Computed values

| Formula | Symmetry | Method | Minimum optical phonon frequency ω_min at the Γ point (imaginary modes negative) [cm⁻¹] |
|---|---|---|---|
| Ag2SnSbSe4 | P2/m, no. 10 | PET-OMat-S (machine-learned potential) | 41.85 |